Calculated properties

monoclinic Mg3HfTi2N6 (space group C2/m, No. 12) / r2SCAN + spin-orbit coupling / r2SCAN band gap with spin-orbit coupling: 0.84 eV
trigonal LaGaSi2 (space group P-3m1, No. 164) / DFT (r2SCAN) / computed bandgap: 0.0 eV